When YTi₂Rh₃ in P4/mmm, No. 123 is calculated with DFT-r2SCAN (remark: metallic, and in good metals electrons carry most of the heat), the electronic heat conductivity λe at 300 K by the Wiedemann–Franz–Lorenz law is 15 W/m-K, the ratio of bulk modulus to shear modulus is 2.94, the longitudinal elastic wave velocity (vl) is 5.31 km s⁻¹, the transverse sound velocity is 2.57 km s⁻¹, the mean sound velocity vm is 2.89 km s⁻¹, the Debye temperature is 338 K and the κ_min is 0.90 W/m-K.

When LaAg3Zn2 in P6/mmm is calculated with DFT-r2SCAN (remark: metallic, and in good metals electrons carry most of the heat), the electronic thermal conductivity at 300 K from the Wiedemann–Franz law (PBEsol) is 27 W/m-K, the ratio of bulk modulus to shear modulus is 2.55, the longitudinal elastic wave velocity (vl) is 3.94 km s⁻¹, the transverse sound velocity is 2.00 km s⁻¹, the mean sound velocity vm is 2.24 km s⁻¹, the Debye temperature is 246 K and the κ_min is 0.60 W/m-K.

We ran DFT-r2SCAN on BaRh₂Cu in R-3m, No. 166 (remark: metallic, and in good metals electrons carry most of the heat) and found that its electronic heat conductivity λe at 300 K by the Wiedemann–Franz–Lorenz law is 13 W/m-K, its ratio of bulk modulus to shear modulus is 2.53, its longitudinal elastic wave velocity (vl) is 4.10 km s⁻¹, its transverse sound velocity is 2.08 km s⁻¹, its mean sound velocity vm is 2.33 km s⁻¹, its Debye temperature is 245 K and its κ_min is 0.57 W/m-K.